Calculated properties

formula & symmetry & method & mean atomic volume [Å3/atom] \\
\hline
ZrTiMo & P3m1 & WC & 18 \\